DFT results

monolayer WSTe stacked on monolayer PtSTe; r2SCAN+rVV10 with HSE06 band edges; electron barrier from the lower sheet into the upper: 0.683 eV
LaOI on CdI2; r2SCAN+rVV10 with HSE06 band edges; electron barrier from the lower sheet into the upper: 1.06 eV
monolayer In2Se3-tet stacked on monolayer SnSb2Te4; r2SCAN+rVV10 with HSE06 band edges; electron barrier from the lower sheet into the upper: 0.429 eV